Calculated properties

| Compound | Space group | Method | Volume of the unit cell [Å³] | Number of formula units Z | Volume per atom [Å³] |
|---|---|---|---|---|---|
| W2CoNi | Pmmm, no. 47 | SevenNet-0 (machine-learned potential) | 53.18 | 1 | 13.30 |